DFT results

PBE run on tetragonal TmAu2 intermetallic in I4/mmm finished: unit cell volume = 123.2 Å³, number of formula units Z = 2
SevenNet-l3i5 (machine-learned potential) run on TiTa2Cr in P4/mmm finished: unit cell volume (4 atoms) = 65.51 Å³
r2SCAN+rVV10 run on Fr6Te2Se in Immm finished: unit cell volume (Z = 2) = 1034 Å³, volume per atom = 57.42 Å³
PBEsol run on B19 PdTi finished: unit cell volume (Z = 2) = 60.37 Å³
r²SCAN run on cubic ZnBeS2 (zinc beryllium sulfide) in F-43m finished: unit cell volume (Z = 16) = 1088 Å³
PET-OMAD-S (machine-learned potential) run on monoclinic In8P5As3 in Pm finished: unit cell volume = 422.8 Å³, number of formula units Z = 1
PBEsol run on monoclinic DyNbO4 (dysprosium niobium oxide) in P2/c finished: unit cell volume (Z = 2) = 145.0 Å³, volume per atom = 12.08 Å³
PBEsol run on tetragonal Sc2GaN3 (scandium gallium nitride) in I4/mmm finished: unit cell volume = 128.0 Å³, number of formula units Z = 2
rev-vdW-DF2 run on PbTi2GeO6 in P4mm finished: unit cell volume = 130.2 Å³, number of atoms in the cell = 10
PBEsol run on cubic Laves phase Mo2Zr finished: unit cell volume = 426.7 Å³, number of atoms in the cell = 24, volume per atom = 17.78 Å³
PBE run on tetragonal VNF in P4_2/m finished: unit cell volume = 131.6 Å³, number of atoms in the cell = 12, volume per atom = 10.97 Å³
OFR2 run on rock salt CaTe finished: unit cell volume = 250.9 Å³, number of atoms in the cell = 8, volume per atom = 31.36 Å³
MACE-MPA-0 (machine-learned potential) run on monoclinic HfZr3S8 (hafnium zirconium sulfide) in Pm finished: unit cell volume (12 atoms) = 249.8 Å³
PBEsol run on VPt3 in Pm-3m finished: unit cell volume (4 atoms) = 57.88 Å³
r²SCAN run on monoclinic LuLaH2O2S2 in Pm finished: unit cell volume (8 atoms) = 132.0 Å³
r2SCAN+rVV10 run on As2TeSe2 in Cm finished: unit cell volume = 283.8 Å³, number of formula units Z = 2
HSE06 run on hexagonal GaNb3S6 (gallium niobium sulfide) in P6_322 finished: unit cell volume (Z = 2) = 353.0 Å³, volume per atom = 17.65 Å³
r2SCAN+rVV10 run on monoclinic SrBi2O4 (strontium bismuth oxide) in C2/m finished: unit cell volume (Z = 4) = 497.4 Å³
PBE run on cubic PtMnSi (platinum manganese silicide) in F-43m finished: unit cell volume = 195.9 Å³, number of atoms in the cell = 12, volume per atom = 16.33 Å³
r²SCAN run on Sc2In2Al3As7 in Cm finished: unit cell volume = 570.2 Å³, number of formula units Z = 2
PBEsol run on tetragonal Ru3Pt2NiAl2 intermetallic in P4/mmm finished: unit cell volume = 106.6 Å³, number of formula units Z = 1
PBE run on tetragonal InAlP2 (indium aluminum phosphide) in P-4m2 finished: unit cell volume = 93.61 Å³, number of formula units Z = 1
BEEF-vdW run on monoclinic Ag5Ba2SbSe5S in Cm finished: unit cell volume (Z = 2) = 751.6 Å³
rev-vdW-DF2 run on tetragonal PbI4 (lead iodide) in I4/mmm finished: unit cell volume (10 atoms) = 412.7 Å³